Calculated properties

compound  space group  method  result
La6NbO12  R-3  DFT-r2SCAN  EFG V_zz (La) -12.0 ×10²¹ V/m²; asymmetry parameter η of the La EFG tensor 0.86; magnitude of C_Q(La) 59.5 MHz; highest ν_NQR(La) 11.7 MHz; EFG V_zz (Nb) 8.50 ×10²¹ V/m²; asymmetry parameter η of the Nb EFG tensor 0.00
Ba2Pt4Zn3Sn  P-4m2  DFT-r2SCAN  EFG V_zz (Ba) -2.39 ×10²¹ V/m²; asymmetry parameter η of the Ba EFG tensor 0.54; magnitude of C_Q(Ba) 13.7 MHz; highest ν_NQR(Ba) 7.16 MHz; EFG V_zz (Sn) -6.86 ×10²¹ V/m²; asymmetry parameter η of the Sn EFG tensor 0.00
MgNiGa4  Cmcm  DFT-r2SCAN  EFG V_zz (Mg) 1.75 ×10²¹ V/m²; asymmetry parameter η of the Mg EFG tensor 0.38; magnitude of C_Q(Mg) 8.42 MHz; highest ν_NQR(Mg) 2.46 MHz; EFG V_zz (Ni) 0.94 ×10²¹ V/m²; asymmetry parameter η of the Ni EFG tensor 0.06
CaCu2Ga2  P4/nmm  DFT-r2SCAN  EFG V_zz (Ca) 0.72 ×10²¹ V/m²; asymmetry parameter η of the Ca EFG tensor 0.00; magnitude of C_Q(Ca) 0.707 MHz; highest ν_NQR(Ca) 0.152 MHz
RbMo6Se7  R-3  DFT-r2SCAN  EFG V_zz (Rb) 1.43 ×10²¹ V/m²; asymmetry parameter η of the Rb EFG tensor 0.00; magnitude of C_Q(Rb) 4.61 MHz; highest ν_NQR(Rb) 2.30 MHz
ordered YGa1.5Al1.5  Pmmm  DFT-r2SCAN  EFG V_zz (Y) -0.64 ×10²¹ V/m²; asymmetry parameter η of the Y EFG tensor 0.73
NaCoPO4  Pnma  r2SCAN+U  EFG V_zz (Na) -1.14 ×10²¹ V/m²; asymmetry parameter η of the Na EFG tensor 0.78; magnitude of C_Q(Na) 2.87 MHz; highest ν_NQR(Na) 1.57 MHz; EFG V_zz (Co) 8.25 ×10²¹ V/m²; asymmetry parameter η of the Co EFG tensor 0.82
La2AgAu4Zn3  P-4m2  DFT-r2SCAN  EFG V_zz (La) -3.94 ×10²¹ V/m²; asymmetry parameter η of the La EFG tensor 0.60; magnitude of C_Q(La) 19.6 MHz; highest ν_NQR(La) 4.05 MHz; asymmetry parameter η of the Ag EFG tensor 0.00
Ba2Au5Ge  Imm2  DFT-r2SCAN  EFG V_zz (Ge) -2.61 ×10²¹ V/m²; asymmetry parameter η of the Ge EFG tensor 0.92; magnitude of C_Q(Ge) 12.4 MHz; highest ν_NQR(Ge) 1.92 MHz
NiAu2F8  C2  r2SCAN+U+rVV10  EFG V_zz (Ni) 3.30 ×10²¹ V/m²; asymmetry parameter η of the Ni EFG tensor 0.11; magnitude of C_Q(Ni) 12.9 MHz; highest ν_NQR(Ni) 6.47 MHz
Y5AlSi2  I4/mcm  DFT-r2SCAN  EFG V_zz (Al) 0.16 ×10²¹ V/m²; asymmetry parameter η of the Al EFG tensor 0.00; magnitude of C_Q(Al) 0.555 MHz; highest ν_NQR(Al) 0.166 MHz; EFG V_zz (Si) 2.86 ×10²¹ V/m²; asymmetry parameter η of the Si EFG tensor 0.32
C4H8Br2N4Zn  P2_1/c  r2SCAN+rVV10  EFG V_zz (Zn) 0.73 ×10²¹ V/m²; asymmetry parameter η of the Zn EFG tensor 0.62; magnitude of C_Q(Zn) 2.16 MHz; highest ν_NQR(Zn) 0.608 MHz
La2FeInO6  P2_1/c  r2SCAN+U  EFG V_zz (In) 1.43 ×10²¹ V/m²; asymmetry parameter η of the In EFG tensor 0.95; magnitude of C_Q(In) 26.7 MHz; highest ν_NQR(In) 4.11 MHz
LaAu3Bi  Cmcm  DFT-r2SCAN  EFG V_zz (La) 2.22 ×10²¹ V/m²; asymmetry parameter η of the La EFG tensor 0.95; magnitude of C_Q(La) 11.0 MHz; highest ν_NQR(La) 2.14 MHz; EFG V_zz (Bi) 25.2 ×10²¹ V/m²; asymmetry parameter η of the Bi EFG tensor 0.84
SrIn2Sn6  Cmmm  DFT-r2SCAN  EFG V_zz (Sr) 6.88 ×10²¹ V/m²; asymmetry parameter η of the Sr EFG tensor 0.24; magnitude of C_Q(Sr) 50.7 MHz; highest ν_NQR(Sr) 8.42 MHz; EFG V_zz (In) -1.97 ×10²¹ V/m²; asymmetry parameter η of the In EFG tensor 0.32
SrIrSn2  Cmcm  DFT-r2SCAN  EFG V_zz (Sr) -6.99 ×10²¹ V/m²; asymmetry parameter η of the Sr EFG tensor 0.79; magnitude of C_Q(Sr) 51.6 MHz; highest ν_NQR(Sr) 8.14 MHz; EFG V_zz (Sn) 14.5 ×10²¹ V/m²; asymmetry parameter η of the Sn EFG tensor 0.30
Cr3CoB3  Cmcm  DFT-r2SCAN  EFG V_zz (Co) 0.84 ×10²¹ V/m²; asymmetry parameter η of the Co EFG tensor 0.67; magnitude of C_Q(Co) 8.49 MHz; highest ν_NQR(Co) 1.73 MHz
CaAgSb  P6_3mc  r2SCAN+rVV10  EFG V_zz (Sb) -0.87 ×10²¹ V/m²; asymmetry parameter η of the Sb EFG tensor 0.00; magnitude of C_Q(Sb) 11.4 MHz; highest ν_NQR(Sb) 3.41 MHz
SrLuCuTeSe2  Cmcm  r2SCAN+rVV10  EFG V_zz (Te) -7.85 ×10²¹ V/m²; asymmetry parameter η of the Te EFG tensor 0.49; EFG V_zz (Se) 8.21 ×10²¹ V/m²; asymmetry parameter η of the Se EFG tensor 0.40
BaSrZnGa  R3m  r2SCAN+rVV10  EFG V_zz (Ba) -4.34 ×10²¹ V/m²; asymmetry parameter η of the Ba EFG tensor 0.00; magnitude of C_Q(Ba) 24.8 MHz; highest ν_NQR(Ba) 12.4 MHz; EFG V_zz (Sr) 1.81 ×10²¹ V/m²; asymmetry parameter η of the Sr EFG tensor 0.00
La2CrO5  Pnma  r2SCAN+U  EFG V_zz (Cr) 7.37 ×10²¹ V/m²; asymmetry parameter η of the Cr EFG tensor 0.58; magnitude of C_Q(Cr) 26.7 MHz; highest ν_NQR(Cr) 14.1 MHz
YGa3Al2  C2/c  DFT-r2SCAN  EFG V_zz (Y) 1.45 ×10²¹ V/m²; asymmetry parameter η of the Y EFG tensor 0.48; EFG V_zz (Al) 0.95 ×10²¹ V/m²; asymmetry parameter η of the Al EFG tensor 0.77; magnitude of C_Q(Al) 3.35 MHz; highest ν_NQR(Al) 0.921 MHz
Bi2AlTe2BrCl4  C2/c  r2SCAN+rVV10  EFG V_zz (Al) 0.76 ×10²¹ V/m²; asymmetry parameter η of the Al EFG tensor 0.73; magnitude of C_Q(Al) 2.70 MHz; highest ν_NQR(Al) 0.745 MHz
Mn(H2PO2)2  R-3  DFT-r2SCAN  EFG V_zz (Mn) -1.21 ×10²¹ V/m²; asymmetry parameter η of the Mn EFG tensor 0.67; magnitude of C_Q(Mn) 9.65 MHz; highest ν_NQR(Mn) 2.69 MHz